Calculations on Tl2BeIn4F8 [P-4n2] with derived from HSE06 and from an estimate of the branch point (r2SCAN+rVV10) yield a shifted branch point energy EBP measured from the valence band edge of 0.26 eV.
Calculations on F-43m InSb(100) on Pm-3m BaSnO3(100) with r2SCAN+rVV10 yield a work of separation of 1.05 J/m^2, a d_min (film–substrate) of 2.16 Å and an interfacial dipole shift of 0.338 eV.
Calculations on Al3 Pd2 Zr1 [#191] with r2SCAN meta-GGA yield a volume per atom of 16 A^3/atom.
Calculations on Ca2 Cl2 Mn1 O2 [#139] with rVV10 yield a min. optical phonon freq. at Γ (imag. as negative) of 92.15 cm-1.
Calculations on Bi4 Cu3 Sc3 [#220] with r2SCAN meta-GGA yield a mean Sc Bader volume of 13.0 Å³, a mean Cu Bader volume of 17.4 Å³ and a mean Bi Bader volume of 31.2 Å³.
Calculations on Ni1 O6 Sr3 Zn1 [#167] with r2SCAN+U yield a bulk-to-shear modulus ratio of 1.89, a P-wave velocity VP of 6.19 km/s, a transverse wave speed cT of 3.45 km/s, an average elastic wave velocity vm of 3.84 km/s, a Debye temp. of 488 K and a minimum phonon thermal conductivity of 1.3 W m⁻¹ K⁻¹.
Calculations on Mo3 Ta1 [#65] with r2SCAN meta-GGA yield an interband contribution to ε2 at 0.5 eV of 28, an interband contribution to ε2 at 0.75 eV of 24, an interband contribution to ε2 at 1 eV of 32, an interband contribution to ε2 at 1.25 eV of 35, an interband contribution to ε2 at 1.5 eV of 34 and an interband contribution to ε2 at 2 eV of 23.
Calculations on electrons in Ag1 Ga1 Mg1 Te3 [#8] with r2SCAN with spin–orbit coupling (remark: The undoped crystal's own electrons and holes change the coefficient by 10 μV/K or more up to 10¹⁸ per cm³ at 600 K and up to 10¹⁹ at 900 K, and the second set's often at heavier doping and lower temperature too. Those values hang on the gap, and on giving electrons and holes the same relaxation time. r2SCAN usually makes a gap too narrow. HSE06 gives these bands a gap of 0.97 eV) yield a thermoelectric power (TEP) at 300 K with doping of 1e+18 per cubic centimetre of -389 μV/K, a thermoelectric power (TEP) at 300 K with doping of 1e+19 per cubic centimetre of -213 μV/K, a thermoelectric power (TEP) at 300 K with doping of 1e+20 per cubic centimetre of -84 μV/K and a thermoelectric power (TEP) at 300 K with doping of 1e+21 per cubic centimetre of -22 μV/K.
Calculations on Ir2 S3 [#167] with r2SCAN meta-GGA yield a mean Ir Bader volume of 15.8 Å³ and a mean S Bader volume of 16.8 Å³.
With r2SCAN+rVV10, we obtain for Cd1 Cl4 Li1 Rb1 [#11] an E_hull of 67 meV atom⁻¹, a cohesive energy Ec of 3.14 eV per atom and a mass density of 3.29 g/cc.
With HSE06 hybrid DFT, we obtain for Tutton salt Cs2Mn(SeO4)2·6H2O a calculated electronic band gap of 4.3 eV.
With r2SCAN meta-GGA, we obtain for Ca1 Ge1 O8 P2 [#15] an rms displacement u_rms of P along [100] at T = 298 K of 0.068 Å, an rms displacement u_rms of P along [010] at T = 298 K of 0.056 Å, a root mean square atomic displacement (P, ∥ c, 298 K) of 0.063 Å, an rms displacement u_rms of O along [100] at T = 298 K of 0.082 Å, an rms displacement u_rms of O along [010] at T = 298 K of 0.082 Å and a root mean square atomic displacement (O, ∥ c, 298 K) of 0.084 Å.